Computed values

amorphous Si60K21Ca19 oxide
functional: r²SCAN+rVV10
remark: a learned potential made the glass; the cells have voids
material density: 2.44 g/cm³

IrEuK2O6 in Fm-3m
functional: DFT-r2SCAN
volume per atom: 14 Å³/atom

In2Ir3Zr2 in R-3m
functional: DFT-HSE06
volume per atom: 19 Å³/atom

NbSb in P213
functional: DFT-PBEsol
bulk modulus B: 150 GPa

Fe3C-type Pt3Si
functional: DFT-r2SCAN
bulk modulus B: 221 GPa

BiYRbH in R3m, keeping the RbInBiH lattice
functional: DFT-PBEsol
modulus of rigidity (Hill average): 6.41 GPa
VRH Young's modulus: 17.82 GPa
elastic constant C11: 31.51 GPa
elastic constant C12: 25.54 GPa
elastic constant C13: 21.65 GPa

P-421m BaS3(001) on Fm-3m SrPo(100)
functional: r²SCAN+rVV10
work of separation per unit area: 0.431 J m⁻²
shortest interfacial contact distance: 2.99 angstrom
dipole-induced potential shift at the interface: 0.163 eV

Al3In4Sb7 in R3m
functional: DFT-HSE06
volume per atom: 33 Å³/atom